Within r2SCAN+rVV10, Ba<sub>2</sub>SnO<sub>4</sub>(001) [I4/mmm] grown on BAs(100) [F-43m] is found to have a work of separation of 1.20 J m-2, a closest atomic contact across the interface of 1.32 angstrom and an interface dipole potential of -3.99 eV.
Within r2SCAN+rVV10, TiAl<sub>3</sub>(001) [I4/mmm] grown on Bi<sub>2</sub>TeO<sub>6</sub>(010) [Cmce] (remark: this method failed a lab check: work of separation) is found to have a work of separation of 4.72 J m-2.
Fm-3m ZrN(100) on Fd-3m Ge(100) was studied in r2SCAN+rVV10 (remark: this method failed a lab check: work of separation), where its work of separation equals 1.77 J m-2.
Within r2SCAN+rVV10, Al(111) [Fm-3m] grown on LuIr<sub>2</sub>(110) [Fd-3m] is found to have a work of separation of 4.26 J m-2, a closest atomic contact across the interface of 2.38 angstrom and a CPD of -0.567 eV.
Within r2SCAN+rVV10, W(100) [Im-3m] grown on Y<sub>4</sub>C<sub>5</sub>(110) [Pbam] is found to have a work of separation of 3.51 J m-2, a closest atomic contact across the interface of 2.00 angstrom and a CPD of 0.730 eV.
BaTiO<sub>3</sub>(010) [Amm2] grown on AlInP<sub>2</sub>(100) [P-4m2] [zincblende (110)] was studied in r2SCAN+rVV10, where its work of separation equals 1.66 J m-2, its closest atomic contact across the interface equals 1.83 angstrom and its interface dipole potential equals -2.42 eV.
Pnna BiTaO4(010) on C2/c BiO2(100) was studied in r2SCAN+rVV10, where its work of separation equals 1.76 J m-2, its closest atomic contact across the interface equals 2.15 angstrom and its interface dipole potential equals -0.04 eV.
a Cu(111) coating on Si<sub>3</sub>N<sub>4</sub>(10−10) (β-silicon nitride type) was studied in r2SCAN+rVV10 (remark: this method failed its lab check), where its work of separation equals 2.02 J m-2, its work of adhesion (capped at twice the metal surface energy) equals 2.02 J m-2 and its equilibrium contact angle equals 85 degrees.
Within r2SCAN+rVV10, W(110) [Im-3m] grown on V<sub>2</sub>B<sub>3</sub>(010) [Cmcm] is found to have a work of separation of 5.24 J m-2, a closest atomic contact across the interface of 2.49 angstrom and a CPD of 0.907 eV.
Within r2SCAN+rVV10, Tc(0001) [P6<sub>3</sub>/mmc] grown on Ta<sub>2</sub>O<sub>5</sub>(100) [C2/c] (remark: this method failed a lab check: work of separation) is found to have a work of separation of 1.80 J m-2.
P42/nmc Zn3P2(001) on Pnma SrZrO3(101) was studied in r2SCAN+rVV10, where its work of separation equals 1.02 J m-2, its closest atomic contact across the interface equals 1.91 angstrom and its interface dipole potential equals 1.76 eV.
Within r2SCAN+rVV10, CuGaO<sub>2</sub>(01-12) [R-3m] grown on InP(100) [F-43m] is found to have a work of separation of 0.779 J m-2, a closest atomic contact across the interface of 2.18 angstrom and an interface dipole potential of 0.111 eV.